According to PET-MAD-S 1.6+D3(BJ) (machine-learned potential), tetragonal sodium silver chloride (NaAg4Cl5) (I4/mmm, #139) has a unit-cell volume (20 atoms) of 421.4 Å³ and a volume per atom of 21.07 Å³.